Simulation summary

HgSiO3 in Pnma
functional: r2SCAN meta-GGA
cell volume (20 atoms): 283.8 Å³
volume per atom: 14.19 Å³

Sn9Pd7Eu2Sr2 in P-4m2
functional: PBE+U
cell volume: 487.2 Å³
number of formula units Z: 1